- monoclinic Co2ZnGa4Ge [P2], (111) facet, non-spin-polarized: r2SCAN+rVV10 surface energy γ 1.23 J/m^2
- tetragonal Nb2MoRh [P4/mmm], (100) facet, terminated by half a layer of Nb over MoRh: r²SCAN surface energy γ 2.82 J/m^2
- tetragonal ZnGa2S4 (zinc gallium sulfide) [P-42m], (112) facet: r²SCAN surface energy γ 0.61 J/m^2
- monoclinic SrTa2O6 (strontium metatantalate) [C2/m], (110) facet, terminated by O over O and Ta: r²SCAN surface energy γ 0.89 J/m^2
- alpha-cristobalite silicon(IV) oxide, (001) facet, 7.0 Å thick layer: BKS (force field) surface energy γ 3.12 J/m^2; vs experiment: SiO2 (amorphous): mean surface energy = 0.26 J/m² (296 K, total surface energy (enthalpy), heat of solution)
- tetragonal MgAl2Te4 [I-4], (101) facet: r2SCAN+rVV10 (remark: may be polar) surface energy γ 0.52 J/m^2
- rhombohedral BaAc2O4 [R-3m], (01-18) facet: r2SCAN+rVV10 surface energy γ 0.89 J/m^2
- orthorhombic TbPdGe [Pnma], (201) facet: r²SCAN surface energy γ 1.34 J/m^2
- tetragonal Ta3WRu2 [P4/mmm], (101) facet, 12.0 Å thick layer: GAM (remark: doubtful: it includes the strain energy of another functional's geometry) surface energy γ 3.83 J/m^2
- tetragonal AgCu9 [P4/mmm], (110) facet, 5.5 Å thick layer: PBEsol surface energy γ 1.66 J/m^2
- trigonal SrIn2Ge6As2 [P-3m1], (10-14) facet: r²SCAN surface energy γ 0.84 J/m^2
- cubic ScTi3N [Pm-3m], (100) facet: r²SCAN surface energy γ 1.59 J/m^2
- orthorhombic PtPd5GeSi2 [Amm2], (010) facet, 16.7 Å thick layer: HSE06 (remark: doubtful: it includes the strain energy of another functional's geometry) surface energy γ 1.45 J/m^2
- hexagonal Sc7P3 [P6_3mc], (20-21) facet: r2SCAN+rVV10 surface energy γ 1.55 J/m^2
- tetragonal VMn2Al5 [I4/mmm], (100) facet, 5.7 Å thick layer: PBEsol surface energy γ 2.01 J/m^2
- tetragonal VMnGa5 [P4/mbm], (110) facet: r²SCAN surface energy γ 1.10 J/m^2
- monoclinic Ba4Sb2Te [Cc], (130) facet: r2SCAN+rVV10 (remark: may be polar) surface energy γ 0.64 J/m^2
- tetragonal Cu2MnI4 [I-42m], (211) facet: r²SCAN surface energy γ 0.16 J/m^2
- orthorhombic HfTa8MoGa2 [Cccm], (150) facet: r²SCAN surface energy γ 2.52 J/m^2
- tetragonal Ca5Ag2Bi [I4/mcm], (112) facet: r²SCAN surface energy γ 0.62 J/m^2
- monoclinic Li2SnSe3 [Cc], (110) facet: r²SCAN surface energy γ 0.32 J/m^2
- tetragonal Ta4Mn5CoAl2 [P-4m2], (112) facet: r²SCAN surface energy γ 2.50 J/m^2
- trigonal CoCu3In6 [P3m1], (11-20) facet, 6.7 Å thick layer: HSE06 (remark: doubtful: it includes the strain energy of another functional's geometry) surface energy γ 0.78 J/m^2
- orthorhombic TbCo2P [Pnma], (120) facet, non-spin-polarized: r²SCAN (remark: perhaps lowered by a distortion) surface energy γ 1.45 J/m^2